DFT results

Formula  Symmetry  Theory  Remark  Result
Ca2MnCu3As4  P-4m2, tetragonal  DFT (r2SCAN)  -  magnetic moment 0.00 μB/formula unit
CdAl2S4  Imma, orthorhombic  DFT (r2SCAN)  -  net moment per formula unit 0.00 μB
rock-salt CdTe  Fm-3m  DFT (PBE)  -  net moment per formula unit 0.00 μB
LaMnPb2  I4/mmm, tetragonal  SCAN  not the ground state  total magnetic moment per formula unit 4.34 μB